Calculated properties

[HSE06 hybrid DFT] HfNbN2 (P6_3/mmc, No. 194), cell parameters taken from HfZrN2 (remark: doubtful): density of states within about 0.2 eV of the Fermi level = 0.470 states/eV per atom
[r²SCAN+U shifted to the HSE06 gap] MnSnO4 (Cmmm, No. 65): calculated onset above band gap = 0.84 eV, onset of direct absorption at 10 per μm = 3.59 eV, direct absorption at 589 nm = 0.00 per μm, efficiency of an ideal solar cell 0.5 μm thick by direct absorption = 2.5 %
[r2SCAN meta-GGA] Rh2HfSn (I4/mmm, No. 139): density = 12.44 g/cm³, energy above competing phases = 30 meV/atom, cohesive energy = 5.94 eV/atom, states at Fermi level = 0.54 per eV per atom
[HSE06 hybrid DFT] ordered Ba0.25Ca0.75I2 (R-3m, No. 166): calculated layer band gap = 4.90 eV